crystal & space group & system & method & result & experiment \\
\hline
IrLu$_2$H$_3$ & Immm & - & r2SCAN+rVV10 & V/N 11.8 Å3/atom & - \\
ZIS & Imma & - & r2SCAN+rVV10 & mass density 4.68 g/cm³; energy relative to the most stable decomposition products 64 meV/atom; cohesive energy 3.53 eV/atom & ZnIn2S4 ((III)a layered polytype, R3m): density 4.38 g/cm³ \\
PdLi$_3$O$_2$F & Pmmm & - & r²SCAN & mass density 4.38 g/cm³; energy relative to the most stable decomposition products 23 meV/atom; cohesive energy 4.15 eV/atom & - \\
zinc-blende BP & F-43m & -0.5% uniaxial strain along [111] & GGA-PBEsol & energy difference ΔE with respect to the unstrained lattice 0.466 meV/atom; uniaxial normal stress (compression negative) -2.077 GPa & - \\